Simulation summary

Formula; Space group; System; Method; Result
Na2ZrSe3; C2/m; at 300 K; r2SCAN meta-GGA; "cubic anharmonic force as a percentage of the harmonic force at classical thermal displacements 21; 100 × τ_4ph⁻¹/τ_total⁻¹ for heat-carrying modes 11; percentage of κ_lat carried by phonon coherences 16"
nickel titanium oxide (NiTi2O5); C2/c; 600 K; r²SCAN+U; "cubic anharmonic force as a percentage of the harmonic force at classical thermal displacements 21; 100 × τ_4ph⁻¹/τ_total⁻¹ for heat-carrying modes 9; percentage of κ_lat carried by phonon coherences 22"
potassium magnesium zinc selenide (K2MgZn2Se4); C2/m; 300 K; r²SCAN+rVV10; "cubic anharmonic force as a percentage of the harmonic force at classical thermal displacements 23; 100 × τ_4ph⁻¹/τ_total⁻¹ for heat-carrying modes 30; percentage of κ_lat carried by phonon coherences 24"
strontium zinc chloride (SrZnCl4); I41/a; 300 K; r²SCAN+rVV10; "cubic anharmonic force as a percentage of the harmonic force at classical thermal displacements 24; 100 × τ_4ph⁻¹/τ_total⁻¹ for heat-carrying modes 12; percentage of κ_lat carried by phonon coherences 17"
strontium calcium oxide (SrCa5O6); C2/m; 600 K; r2SCAN meta-GGA; "cubic anharmonic force as a percentage of the harmonic force at classical thermal displacements 20; 100 × τ_4ph⁻¹/τ_total⁻¹ for heat-carrying modes 12"
Sc7BCl12; R3; 300 K; r2SCAN meta-GGA; "cubic anharmonic force as a percentage of the harmonic force at classical thermal displacements 20; 100 × τ_4ph⁻¹/τ_total⁻¹ for heat-carrying modes 5; percentage of κ_lat carried by phonon coherences 9"
strontium magnesium pyrophosphate; P21/c; 300 K; r2SCAN meta-GGA; "cubic anharmonic force as a percentage of the harmonic force at classical thermal displacements 14; 100 × τ_4ph⁻¹/τ_total⁻¹ for heat-carrying modes 13; percentage of κ_lat carried by phonon coherences 20"
demicheleite-(I) (bismuth sulfoiodide); -; 300 K; r²SCAN+rVV10; "cubic anharmonic force as a percentage of the harmonic force at classical thermal displacements 18; 100 × τ_4ph⁻¹/τ_total⁻¹ for heat-carrying modes 16; percentage of κ_lat carried by phonon coherences 6"